Simulation summary

[HSE06+D3] HgAg2TeI2 (Cmc2_1): net magnetic moment = 0.00 μB per formula unit
[r2SCAN meta-GGA] cadmium sulphite (CdSO3) (Pnma): magnetic moment = 0.00 μB/formula unit
[r2SCAN meta-GGA] zirconium silicon sulfide (ZrSiS) (P4/nmm): magnetic moment = 0.00 μB per formula unit
[r2SCAN+D4] Hg9Y2Ge4F24 (P-3): magnetic moment = 0.00 μB per formula unit
[r2SCAN+rVV10] Ba5Hg3O (I4/mcm): total magnetic moment = 0.07 μB/formula unit
[DFT (PBE)] TiZrCr2N4 (Pmm2) (remark: another spin order may be lower): magnetic moment = 4.34 μB/formula unit
[r2SCAN+rVV10] TiLa3Sb5 (P6_3/mcm): net magnetic moment per formula unit = 0.00 μB
[r2SCAN+rVV10] Cd2OCl2 (P-3m1): magnetic moment = 0.00 μB per formula unit